DFT results

Compound  Space group  Functional  Result
Ta6Ru5Rh  C2/m  r²SCAN  elastic constant C44 85.5 GPa; elastic constant C55 94.1 GPa; elastic constant C66 115 GPa; elastic constant C15 -17.8 GPa; elastic constant C25 23.6 GPa; elastic constant C35 -7.2 GPa
ErHP4O12  No. 14  r²SCAN  elastic constant C44 22.7 GPa; elastic constant C55 32.5 GPa; elastic constant C66 40.8 GPa; elastic constant C15 13.4 GPa; elastic constant C25 2.9 GPa; elastic constant C35 9.3 GPa
C6H11ClNO2Rh  P-1  r2SCAN+rVV10  elastic constant C45 1.3 GPa; elastic constant C46 0.9 GPa; elastic constant C56 0.2 GPa
FeAuAl2  No. 123  r²SCAN  elastic constant C11 215 GPa; elastic constant C12 103 GPa; elastic constant C13 111 GPa; elastic constant C33 193 GPa; elastic constant C44 83.4 GPa; elastic constant C66 98.6 GPa
ZnMnSnS4  No. 74  r²SCAN  elastic constant C11 112 GPa; elastic constant C12 35.8 GPa; elastic constant C13 58.9 GPa; elastic constant C22 141 GPa; elastic constant C23 63.7 GPa; elastic constant C33 105 GPa
RbGa2P5O16  No. 7  r²SCAN  elastic constant C44 36.2 GPa; elastic constant C55 35.4 GPa; elastic constant C66 39.2 GPa; elastic constant C15 -1.4 GPa; elastic constant C25 -12.8 GPa; elastic constant C35 -16.0 GPa
ZnGaAlSe4  No. 82  r²SCAN  elastic constant C16 -0.1 GPa
Ca2Rh3P3  No. 71  r²SCAN  elastic constant C11 236 GPa; elastic constant C12 83.7 GPa; elastic constant C13 118 GPa; elastic constant C22 181 GPa; elastic constant C23 70.0 GPa; elastic constant C33 240 GPa
InRh5S8  No. 216  PBEsol+U  elastic constant C11 139 GPa; elastic constant C12 99.2 GPa; elastic constant C44 39.1 GPa
La6Ru2Ga  C2/m  r²SCAN  elastic constant C11 44.1 GPa; elastic constant C12 42.9 GPa; elastic constant C13 18.6 GPa; elastic constant C22 56.6 GPa; elastic constant C23 26.6 GPa; elastic constant C33 71.1 GPa
Ag2ZnSnTe4  I-4  r2SCAN+rVV10 and r2SCAN  elastic constant C16 0.4 GPa
TiCo2Rh  No. 123  r²SCAN  elastic constant C11 272 GPa; elastic constant C12 229 GPa; elastic constant C13 140 GPa; elastic constant C33 239 GPa; elastic constant C44 126 GPa; elastic constant C66 128 GPa
LiFeF4  No. 15  r2SCAN+U  elastic constant C11 105 GPa; elastic constant C12 28.8 GPa; elastic constant C13 16.7 GPa; elastic constant C22 47.1 GPa; elastic constant C23 23.9 GPa; elastic constant C33 80.0 GPa
Zr7As2P2  No. 44  r²SCAN  elastic constant C44 44.7 GPa; elastic constant C55 86.7 GPa; elastic constant C66 95.5 GPa
La2Ni2Zn  No. 71  r²SCAN  elastic constant C11 118 GPa; elastic constant C12 53.2 GPa; elastic constant C13 63.6 GPa; elastic constant C22 103 GPa; elastic constant C23 57.7 GPa; elastic constant C33 104 GPa
SrCu(SO4)2  No. 2  r²SCAN  elastic constant C24 -2.4 GPa; elastic constant C25 -4.0 GPa; elastic constant C26 2.5 GPa; elastic constant C34 -17.7 GPa; elastic constant C35 -6.3 GPa; elastic constant C36 1.5 GPa
Y2PtB10  No. 55  r²SCAN  elastic constant C44 73.5 GPa; elastic constant C55 77.5 GPa; elastic constant C66 203 GPa
Mg2Zn3Si  No. 166  r²SCAN  elastic constant C11 114 GPa; elastic constant C12 52.5 GPa; elastic constant C13 60.2 GPa; elastic constant C33 84.9 GPa; elastic constant C44 19.8 GPa; elastic constant C14 4.9 GPa
Y5Ru4Pt  No. 123  r²SCAN  elastic constant C11 212 GPa; elastic constant C12 73.1 GPa; elastic constant C13 76.0 GPa; elastic constant C33 208 GPa; elastic constant C44 40.5 GPa; elastic constant C66 41.7 GPa
Y5Se2S5  No. 12  r²SCAN  elastic constant C46 1.0 GPa
NaMnF4  No. 14  r2SCAN+U  elastic constant C44 43.1 GPa; elastic constant C55 24.1 GPa; elastic constant C66 43.4 GPa; elastic constant C15 5.6 GPa; elastic constant C25 -11.8 GPa; elastic constant C35 3.0 GPa
Zr5Ge3N  No. 193  r²SCAN  elastic constant C11 304 GPa; elastic constant C12 94.7 GPa; elastic constant C13 73.4 GPa; elastic constant C33 275 GPa; elastic constant C44 89.3 GPa
CaMg5Zn2  Immm  r²SCAN  elastic constant C11 40.2 GPa; elastic constant C12 34.8 GPa; elastic constant C13 32.2 GPa; elastic constant C22 79.5 GPa; elastic constant C23 22.8 GPa; elastic constant C33 76.8 GPa
Au3In2Sb2  No. 12  r²SCAN  elastic constant C44 18.8 GPa; elastic constant C55 26.7 GPa; elastic constant C66 17.9 GPa; elastic constant C15 -10.5 GPa; elastic constant C25 0.3 GPa; elastic constant C35 0.4 GPa